Li2H4O2BrI (space group Pmm2), +1% [001] uniaxial strain by DFT-HSE06 => computed direct band gap 4.875 eV
AgTiPS5 (space group P-1) by r2SCAN+rVV10 => Pugh's ductility index (B/G) 2.07, longitudinal wave speed cL 3.32 km s⁻¹, speed of sound (transverse waves) 1.80 km s⁻¹, mean sound speed 2.01 km s⁻¹, Debye temperature TD 212 K, amorphous limit of the lattice thermal conductivity 0.48 W/mK
(001)-oriented ThRh4B4 surface (space group P4_2/nmc), terminated by Th over Rh2B2 and, on the other side, terminated by Rh2B2 over Rh2B2 by DFT-r2SCAN => mean surface energy γ 1.70 J m-2, average tensile surface stress (τ11 + τ22)/2 2.1 N/m
Ag6CdAl (space group P4/mmm) by PET-OMat-S (machine-learned potential) => second-order elastic constant C44 38.44 GPa, νH 0.383